Calculated properties

Task: estimate the r2SCAN result for Al1 C1 Nb1 Ti1 in P6_3mc.
Answer: shear modulus 125 GPa and modulus of elasticity in tension 301 GPa

Task: estimate the r2SCAN with HSE06 band edges result for Sm_Cd in Cd1 Cu2 Ge1 S2 Se2 in C2 (in the growth that favours it most).
Answer: E_form at the VBM (q = +1) 0.83 eV, E_form at the VBM (q = 0) 2.02 eV and E_form at the VBM (q = -1) 3.76 eV

Task: estimate the r2SCAN+D4 result for rock-salt ZrN in Fm-3m.
Answer: incompressibility 267 GPa
When ZrN (Fm-3m) is measured, the bulk modulus is 248 GPa.

Q: What does r2SCAN+rVV10 give for Co1 Mn1 S2 in P-4m2?
A: The net spin moment is 0.50 μB per atom.

Q: What does r2SCAN+U give for Ca1 O7 Ti3 in Pnma?
A: The incompressibility is 46 GPa.

Q: What does PBEsol give for In1 N4 Sc2 Y1 in Imma?
A: The lowest zone-centre optic mode frequency (negative when imaginary) is 102.2 cm-1.

Task: estimate the r2SCAN+rVV10 result for Ba1 Cs1 Se4 U1 in Cmcm.
Answer: unsigned quadrupole coupling constant (QCC) of Ba 23.1 MHz and position of the highest-frequency peak in the barium NQR spectrum 11.6 MHz

Q: What does r2SCAN+rVV10 give for As1 Bi3 Sr6 in P2_1/c?
A: The shortest Sr–As bond length is 3.04 angstrom and the shortest Sr–Bi bond length is 3.25 angstrom.